Simulation summary

Task: estimate the GGA-PBEsol result for Sn2Zn2Se3Te (C2).
Answer: average distance from the Sn site to its 4 nearest neighbors 2.898 Å